crystal & space group & case & functional & result \\
\hline
BaAu2SiTe4 & I222 & - & r²SCAN+rVV10 & incompressibility 28 GPa \\
ScRh4PdGa2 & P4/mmm & - & r2SCAN & Drude plasma frequency 2.85 eV; r.m.s. Fermi speed 2.45 ×10⁵ m/s; ρλ 18.0 ×10⁻¹⁶ Ω m²; ωp,min 2.26 eV; maximum plasma energy ħω_p 3.11 eV; figure of merit ρλ along the optimal transport axis 16.4 ×10⁻¹⁶ Ω m² \\
TiTa2VSi8 & C2 & neutral Ta vacancy, 36-atom cell, from the pure elements & PET-OMAD-S (machine-learned potential) & formation energy E_f 1.65 eV \\
TbMn2 & Cmcm & - & r2SCAN & incompressibility 54 GPa \\